rhombohedral manganese scandium selenide MnSc3Se6 [No. 146] by r2SCAN => spontaneous magnetization 0.20 T, spin polarization of the density of states at the Fermi level 99 %